Computed values

PBE+D3(BJ) gives Na2HgO2 (I4/mmm) an effective mass of electrons of 0.55 m0. WC predicts that BN (F-43m) has an effective mass of electrons of 0.38 m0. r²SCAN+rVV10 gives Cs2TlBiI6 (R-3) an effective mass of electrons of 0.42 m0. LDA gives CaMg₂Bi₂ intermetallic (P-3m1) an effective mass of electrons of 0.28 m0. PBE+D3(BJ) gives MgGeO₃ (magnesium metagermanate) (P4mm) an effective mass of electrons of 0.24 m0. PBEsol predicts that Zn₂HgSeTe₂ (I-4m2) (remark: doubtful: the gap is so narrow that the bands may be inverted) has an effective mass of electrons of 0.03 m0. rev-vdW-DF2 gives HfTiO₄ (hafnium titanate) (P-42₁m) (remark: doubtful) an effective mass of electrons of 4.06 m0. LDA (VWN) predicts that cubic BAs (F-43m) (+3% biaxial strain in the (001) plane, other dimensions held) has an effective mass of electrons of 0.31 m0. r²SCAN gives Mg₂B₂O₅ (dimagnesium diborate) (P-1) an effective mass of electrons of 0.49 m0. PBEsol gives cubic indium monophosphide (F-43m) (+1.2% uniaxial strain parallel to [111]) an effective mass of electrons of 0.04 m0. In experiments on unstrained InP (F-43m), the electron mass is 0.077 m_e (at Γ). GFN1-xTB (tight binding) gives B₂NP (P-4m2) (remark: doubtful) an effective mass of electrons of 0.62 m0. GLLB-SC gives zinc blende gallium monophosphide (F-43m) (pressurized to 2 GPa) an effective mass of electrons of 0.32 m0. In the lab, GaP (F-43m) shows an electron mass of 0.25 m_e (n-type, cyclotron mass, B along [100], pulsed-field cyclotron resonance). GLLB-SC gives SrAlSiH (P3m1) an effective mass of electrons of 0.32 m0. PBEsol gives InAl₂As₂Sb (I-4m2) an effective mass of electrons of 0.07 m0. WC predicts that ceria (cerium(IV) oxide) (Fm-3m) (+2% uniaxial strain parallel to [111]) (remark: doubtful) has an effective mass of electrons of 3.30 m0. PBE gives cubic BaF2 (Fm-3m) an effective mass of electrons of 0.49 m0. r²SCAN+rVV10 gives NaAlS2 (R-3m) an effective mass of electrons of 0.43 m0. r²SCAN gives PdIBr (P2₁/c) an effective mass of electrons of 0.98 m0. PBEsol gives rock salt magnesium monoxide (+0.8% uniaxial strain parallel to [001]) an effective mass of electrons of 0.34 m0. PBEsol predicts that ScAlNb2O8 (C222) (+1.2% biaxial strain in the (010) plane) (remark: doubtful) has an effective mass of electrons of 0.48 m0. PBE+D3(BJ) gives 2H-stannic sulfide (P-3m1) ((0001) biaxial strain, ε = -0.5%) an effective mass of electrons of 0.38 m0. r²SCAN predicts that In₇Zr₂Se₆Cl₉ (P-6) has an effective mass of electrons of 1.21 m0. PBEsol predicts that rock salt calcium monosulfide (pressurized to 2 GPa) has an effective mass of electrons of 0.39 m0. PBE gives AgNCO (R3m) an effective mass of electrons of 0.74 m0. PBEsol predicts that K₂SrC₂O₆ (R-3m) has an effective mass of electrons of 0.68 m0. WC predicts that O3-lithium cobaltate has an effective mass of electrons of 1.51 m0. PBEsol gives the magnesium titanium tin oxide Mg₂TiSnO₆ (R3) an effective mass of electrons of 0.79 m0. r²SCAN+D3(BJ) predicts that the gallium aluminum nitride GaAlN₂ (P3m1) has an effective mass of electrons of 0.25 m0. LDA gives the mercury zinc telluride Hg₂ZnTe₃ (C2) (+0.5% uniaxial strain parallel to [100]) an effective mass of electrons of 0.23 m0. rev-vdW-DF2 gives the titanium platinum sulfide TiPtS₄ (P2/m) (remark: doubtful) an effective mass of electrons of 0.42 m0. PBEsol predicts that Zn₂STe (R3m) (-1.5% uniaxial strain parallel to [0001]) has an effective mass of electrons of 0.12 m0. WC predicts that the calcium beryllium antimonide CaBe₂Sb₂ (P-3m1) (remark: doubtful: the gap is so narrow that the bands may be inverted) has an effective mass of electrons of 0.33 m0.